MS-PBEl predicts that SnO$_{2}$ (space group Cc, No. 9) has a cell volume V (24 atoms) of 555.3 Å³.